DFT results

When Hg24RhSe32Zn7 (I-42m, no. 121) is calculated with r2SCAN+rVV10, the unit cell volume is 3480 Å³, the number of atoms in the cell is 128 and the volume per atom is 27.19 Å³. We ran r2SCAN+rVV10 on SrZnSb2 (Pnma) and found that its unit cell volume is 441.4 Å³, its number of formula units Z is 4 and its volume per atom is 27.59 Å³. We ran DFT (r2SCAN) on BMoZn (Cmcm, no. 63) and found that its cell volume (Z = 4) is 139.7 Å³. When Sr2MgUO6 (C2/m) is calculated with DFT (r2SCAN), the unit cell volume is 275.8 Å³ and the number of atoms in the cell is 20. When InZn2Zr (I-4m2, no. 119) is calculated with DFT (r2SCAN), the volume of the unit cell (8 atoms) is 149.8 Å³. When SrPbGe2O6 (Fm-3m) is calculated with DFT (LDA), the unit cell volume (40 atoms) is 441.0 Å³. When InS (P63/mmc) is calculated with PBE+D3(BJ), the unit cell volume is 211.1 Å³ and the number of formula units Z is 4. When CaCoLa2O12SrTe2 (R3, no. 146) is calculated with hybrid DFT (HSE06), the cell volume V (hexagonal axes) is 735.0 Å³ and the number of formula units Z is 3. We ran DFT (PBEsol) on behierite (BO4Ta) and found that its volume of the conventional unit cell is 212.5 Å³, its number of formula units Z is 4 and its volume per atom is 8.855 Å³. We ran DFT (r2SCAN) on rock-salt CaSe (Fm-3m) and found that its conventional cell volume is 209.0 Å³ and its number of atoms in the cell is 8. When Al3Gd2Ru (P63/mmc, no. 194) is calculated with DFT (r2SCAN), the volume of the conventional unit cell is 233.6 Å³ and the number of atoms in the cell is 12. We ran PET-OMat-S (machine-learned potential) on AgFePt2 (P4/mmm, no. 123) and found that its unit cell volume (4 atoms) is 61.07 Å³.